First-principles data

SbSeBr in P63mc by r2SCAN+D3(BJ) → unit cell volume 179.1 Å³, number of formula units Z 2, volume per atom 29.85 Å³
BGaGe2O12Si2Tl2 in C2/c, No. 15 by r²SCAN → unit cell volume (160 atoms) 2320 Å³